CoNi2 (Immm) by r2SCAN => density of states at the Fermi level 0.75 per eV per atom